Calculated properties

Ag2BeSiSe4 (I-4), 300 K
functional: r²SCAN
median free path (heat carriers): 7.1 nm
median speed (heat carriers): 1.4 km/s
median lifetime (heat carriers): 5.0 ps